{"compound": "GaRe4Ti5", "space_group": "P4/mmm", "method": "DFT (r2SCAN)", "volume of the unit cell (Z = 1) [Å³]": 151.1}
{"compound": "BiY2SrSe6", "space_group": "P21/c", "method": "DFT (r2SCAN)", "volume of the unit cell (Z = 4) [Å³]": 1077}
{"compound": "KNa2AuO2", "space_group": "Pnnm", "method": "DFT (r2SCAN)", "volume of the unit cell (Z = 2) [Å³]": 214.4}
{"compound": "YPdAu4", "space_group": "F-43m", "method": "r²SCAN-L", "volume of the unit cell [Å³]": 468.7, "number of formula units Z": 4}
{"compound": "Ni2Pd", "space_group": "C2/m", "method": "DFT (PBEsol)", "volume of the unit cell [Å³]": 143.0, "number of formula units Z": 4}
{"compound": "PdSrF4", "space_group": "I4/mcm", "method": "DFT (PBE)", "volume of the unit cell (Z = 4) [Å³]": 378.7}
{"compound": "Pt2CoTi3Si3", "space_group": "P3m1", "method": "DFT (PBEsol)", "volume of the unit cell (Z = 1) [Å³]": 144.1}
{"compound": "Al4Fe2SrSi2", "space_group": "P4/mmm", "method": "DFT (r2SCAN)", "volume of the unit cell [Å³]": 145.7, "number of atoms in the cell": 9}
{"compound": "TaCsSb2O8", "space_group": "C2/m", "method": "DFT (PBEsol)", "volume of the unit cell (Z = 2) [Å³]": 468.8, "volume per atom [Å³]": 19.54}
{"compound": "PbSiC2", "space_group": "P-4m2", "method": "PET-OMAD-S (machine-learned potential)", "volume of the unit cell [Å³]": 55.04, "number of formula units Z": 1}
{"compound": "CoPd2Ni", "space_group": "Cm", "method": "EAM (force field)", "volume of the unit cell (Z = 2) [Å³]": 105.1}
{"compound": "Cr4V3Si", "space_group": "Pmmm", "method": "DFT (r2SCAN)", "volume of the unit cell (Z = 1) [Å³]": 95.91, "volume per atom [Å³]": 11.99}
{"compound": "Cu2CaS2", "space_group": "P-3m1", "method": "r²SCAN+rVV10", "volume of the unit cell [Å³]": 84.35, "number of atoms in the cell": 5}
{"compound": "Lu2CaSe4", "space_group": "I41/amd", "method": "r²SCAN+rVV10", "volume of the unit cell [Å³]": 737.8, "number of atoms in the cell": 28}
{"compound": "CrAlSc2S6", "space_group": "R3", "method": "DFT (r2SCAN)", "volume of the unit cell (hexagonal axes, 30 atoms) [Å³]": 573.9, "volume per atom [Å³]": 19.13}
{"compound": "Ga6Te5Se", "space_group": "P-1", "method": "r²SCAN+rVV10", "volume of the unit cell (24 atoms) [Å³]": 707.8}
{"compound": "body-centered cubic Pt", "method": "PET-MAD-S 1.6 (machine-learned potential)", "volume of the unit cell (2 atoms) [Å³]": 31.43, "volume per atom [Å³]": 15.72}
{"compound": "Na2H11PO8", "space_group": "Pmn21", "method": "r²SCAN+D3(BJ)-ATM", "volume of the unit cell [Å³]": 408.1, "number of atoms in the cell": 44, "volume per atom [Å³]": 9.275}
{"compound": "Ga7Au12Ba2", "space_group": "P-3", "method": "DFT (r2SCAN)", "volume of the unit cell [Å³]": 423.4, "number of formula units Z": 1, "volume per atom [Å³]": 20.16}
{"compound": "Ti2ScN3", "space_group": "P4/nmm", "method": "DFT (r2SCAN)", "volume of the unit cell [Å³]": 120.8, "number of formula units Z": 2}
{"compound": "La2OTe2", "space_group": "Ibam", "method": "r²SCAN+rVV10", "volume of the unit cell (Z = 4) [Å³]": 561.0}
{"compound": "Ag3K5F12", "space_group": "R-3", "method": "DFT (r2SCAN)", "volume of the unit cell (hexagonal axes) [Å³]": 994.8, "number of atoms in the cell": 60}
{"compound": "HMgOF", "space_group": "Pmn21", "method": "DFT (r2SCAN)", "volume of the unit cell [Å³]": 68.99, "number of formula units Z": 2}
{"compound": "TcVLaSrO6", "space_group": "P21", "method": "DFT (r2SCAN)", "volume of the unit cell [Å³]": 243.6, "number of atoms in the cell": 20}
{"compound": "TiHfSi4", "space_group": "Amm2", "method": "PET-MAD-S 1.6 (machine-learned potential)", "volume of the unit cell [Å³]": 181.5, "number of formula units Z": 2}
{"compound": "Ca6P3Br2Cl", "space_group": "P31m", "method": "DFT (r2SCAN)", "volume of the unit cell (Z = 1) [Å³]": 357.3}
{"compound": "Bi6Se2S4Te3", "space_group": "Cm", "method": "MACE-MPA-0+D3(BJ) (machine-learned potential)", "volume of the unit cell [Å³]": 869.4, "number of atoms in the cell": 30}
{"compound": "PdCd4Ag7Ge4S16", "space_group": "P1", "method": "r²SCANh", "volume of the unit cell [Å³]": 728.0, "number of formula units Z": 1}
{"compound": "Ga2AuCuLa", "space_group": "I-4m2", "method": "DFT (PBEsol)", "volume of the unit cell (Z = 2) [Å³]": 192.1}
{"compound": "Zn2TaHf", "space_group": "P4/mmm", "method": "optB88-vdW", "volume of the unit cell [Å³]": 66.62, "number of atoms in the cell": 4}
{"compound": "YCuO3", "space_group": "R-3c", "method": "WC", "volume of the unit cell (hexagonal axes, Z = 6) [Å³]": 316.9}
{"compound": "Ba2NiRuO6", "space_group": "Fm-3m", "method": "DFT (r2SCAN)", "volume of the unit cell [Å³]": 512.4, "number of atoms in the cell": 40}